{"formula": "Ta₄ZnGeC₂", "sg": "P-6m2, #187", "xc": "LDA", "unit cell volume [Å³]": 109.3, "number of formula units Z": 1, "volume per atom [Å³]": 13.66}
{"formula": "NbMoSe₄", "sg": "P-6m2, #187", "xc": "PBE+D3(BJ)", "conventional cell volume [Å³]": 122.3, "number of atoms in the cell": 6}
{"formula": "TiPtAg", "sg": "I4mm, #107", "xc": "LDA", "cell volume V (Z = 2) [Å³]": 92.50, "volume per atom [Å³]": 15.42}
{"formula": "Cs₂PbH₄", "sg": "I4/mmm, #139", "xc": "sX-LDA", "volume of the unit cell (Z = 2) [Å³]": 313.0, "volume per atom [Å³]": 22.36}
{"formula": "Mn4PdPtNi6", "sg": "C2/m", "xc": "PBEsol", "remark": "doubtful: it relaxed to a cell whose proportions differ from the given one's by over 8%", "conventional cell volume [Å³]": 286.0, "number of formula units Z": 2}
{"formula": "Nb₂CoIrNi₈", "sg": "P-4m2, #115", "xc": "PBEsol", "volume of the conventional unit cell (12 atoms) [Å³]": 140.4}
{"formula": "ZnBeSe₂", "sg": "P-4m2, #115", "xc": "r²SCAN", "unit cell volume [Å³]": 79.52, "number of formula units Z": 1, "volume per atom [Å³]": 19.88}
{"formula": "vanadium digermanide (VGe₂)", "sg": "I4/mmm, #139", "xc": "r²SCAN", "volume of the conventional unit cell (Z = 2) [Å³]": 86.81}